Simulation summary

CaHf4N6 [Cmcm, No. 63], (130) surface plane by r²SCAN → surface IP 3.93 eV
MgPt4CuAl2 [R-3m, No. 166] by r²SCAN (remark: elastically unstable) → elastic stiffness C11 268 GPa, elastic stiffness C12 177 GPa, elastic stiffness C13 126 GPa, elastic stiffness C33 307 GPa, elastic stiffness C44 -3.6 GPa, elastic stiffness C14 -69.0 GPa
Hf11Ga10 [I4/mmm] by r²SCAN → Fermi-level DOS projected onto Hf 5d orbitals (per eV per Hf atom) 0.72, Fermi-level DOS projected onto Ga 4s orbitals (per eV per Ga atom) 0.011, Fermi-level DOS projected onto Ga 4p orbitals (per eV per Ga atom) 0.13
TiCu3 [P4/nmm, No. 129] by r²SCAN → modulus of rigidity 51 GPa, Young's modulus of elasticity 138 GPa